Compound, Space group, Method, Calculated change of the functional's gap to the α-NaFeO2-type form [eV], Change of volume to the α-NaFeO2-type form [%]
MgGeAs2, I-42d, the relaxation of a second structure type (r²SCAN), -1.22, -19.2